## SrNb4O6 (P4/mmm), neutral Sr vacancy, Sr-rich
DFT (r2SCAN) results
formation energy before relaxation: 4.00 eV
change in total magnetic moment: 0.0 Bohr magnetons